According to r2SCAN, FeCo3B4 (iron cobalt boride) (Pm) has a stiffness coefficient c11 of 505 GPa, a stiffness coefficient c12 of 204 GPa, a stiffness coefficient c13 of 198 GPa, a stiffness coefficient c22 of 500 GPa, a stiffness coefficient c23 of 226 GPa and a stiffness coefficient c33 of 405 GPa.
At the r2SCAN level, the Sc-Ru-Rh-In compound Sc4Ru2RhIn (R-3m) shows a stiffness coefficient c11 of 186 GPa, a stiffness coefficient c12 of 109 GPa, a stiffness coefficient c13 of 92.9 GPa, a stiffness coefficient c33 of 193 GPa, a stiffness coefficient c44 of 47.5 GPa and a stiffness coefficient c14 of -10.5 GPa.
At the r2SCAN+U level, YCu4Co3O12 (Im-3) shows a stiffness coefficient c11 of 352 GPa, a stiffness coefficient c12 of 139 GPa and a stiffness coefficient c44 of 80.6 GPa.
At the r2SCAN level, MgNiB4 (Cmmm) shows a stiffness coefficient c44 of 91.5 GPa, a stiffness coefficient c55 of 70.8 GPa and a stiffness coefficient c66 of 138 GPa.
According to r2SCAN, TlSnF7 (thallium tin fluoride) (P21/c) has a stiffness coefficient c44 of 50.0 GPa, a stiffness coefficient c55 of 43.5 GPa, a stiffness coefficient c66 of 35.3 GPa, a stiffness coefficient c15 of 10.9 GPa, a stiffness coefficient c25 of -19.1 GPa and a stiffness coefficient c35 of -6.2 GPa.
At the r2SCAN+rVV10 and r2SCAN level, HgAsP (P3m1) shows a stiffness coefficient c11 of 102 GPa, a stiffness coefficient c12 of 20.0 GPa, a stiffness coefficient c13 of 11.8 GPa, a stiffness coefficient c33 of 29.7 GPa, a stiffness coefficient c44 of 3.1 GPa and a stiffness coefficient c14 of -4.2 GPa.
At the r2SCAN level, CaSbF5 (Cc) shows a stiffness coefficient c11 of 39.4 GPa, a stiffness coefficient c12 of -7.6 GPa, a stiffness coefficient c13 of 7.8 GPa, a stiffness coefficient c22 of 66.9 GPa, a stiffness coefficient c23 of 25.0 GPa and a stiffness coefficient c33 of 53.5 GPa.
According to r2SCAN, Hf5Fe4In (P4/mmm) has a stiffness coefficient c11 of 237 GPa, a stiffness coefficient c12 of 55.1 GPa, a stiffness coefficient c13 of 103 GPa, a stiffness coefficient c33 of 186 GPa, a stiffness coefficient c44 of 58.8 GPa and a stiffness coefficient c66 of 58.6 GPa.
According to r2SCAN, Ru5Ir (P-62m) has a stiffness coefficient c11 of 624 GPa, a stiffness coefficient c12 of 204 GPa, a stiffness coefficient c13 of 194 GPa, a stiffness coefficient c33 of 701 GPa and a stiffness coefficient c44 of 189 GPa.
At the r2SCAN+rVV10 level, YbBr2 (ytterbium bromide) (Pnnm) shows a stiffness coefficient c44 of 11.7 GPa, a stiffness coefficient c55 of 8.3 GPa and a stiffness coefficient c66 of 29.9 GPa.
According to r2SCAN, AgSbO3 (Fd-3m) has a stiffness coefficient c11 of 233 GPa, a stiffness coefficient c12 of 107 GPa and a stiffness coefficient c44 of 83.1 GPa.
According to r2SCAN, Hf2N2Te (Immm) has a stiffness coefficient c44 of 20.1 GPa, a stiffness coefficient c55 of 62.0 GPa and a stiffness coefficient c66 of 115 GPa.